Mn<sub>3</sub>Ti<sub>2</sub>Si [P6<sub>3</sub>/mmc, no. 194]; PBEsol; cell volume (12 atoms) 148.3 Å³
LaCsO<sub>2</sub> [P-3m1, no. 164]; r2SCAN+rVV10; cell volume 174.0 Å³; number of atoms in the cell 8
NbHf<sub>3</sub>O<sub>8</sub> [Amm2, no. 38]; SevenNet-0 (machine-learned potential); cell volume 269.3 Å³; number of atoms in the cell 24
Bi<sub>2</sub>Sr<sub>3</sub>Se<sub>6</sub> [R-3m, no. 166]; r2SCAN+rVV10; cell volume (hexagonal axes, 33 atoms) 982.2 Å³
Cd<sub>4</sub>S<sub>3</sub>Se [R3m, no. 160]; Stillinger-Weber (force field); cell volume (hexagonal axes) 612.6 Å³; number of formula units Z 3
WInTl<sub>2</sub>O<sub>3</sub>F<sub>3</sub> [R3, no. 146]; PBEsol; cell volume (hexagonal axes, Z = 3) 556.3 Å³
Cu<sub>2</sub>BeI<sub>4</sub> [I-42m, no. 121]; SevenNet-0 (machine-learned potential); cell volume (14 atoms) 423.1 Å³
Cu<sub>3</sub>Ga<sub>2</sub>Se<sub>6</sub>O<sub>18</sub> [P2<sub>1</sub>/c, no. 14]; r2SCAN; cell volume (58 atoms) 761.0 Å³
AlZrHf [Pm, no. 6]; BEEF-vdW; cell volume (Z = 2) 124.8 Å³
SrZrP<sub>2</sub>O<sub>8</sub> [P-1, no. 2]; r2SCAN; cell volume (Z = 2) 313.2 Å³
Al4P3As [Amm2]; PET-OMAD-S (machine-learned potential); cell volume 336.6 Å³; number of formula units Z 2
Ag2ZnSiTe4 [I-42m]; MACE-MPA-0 (machine-learned potential); cell volume 496.8 Å³; number of atoms in the cell 16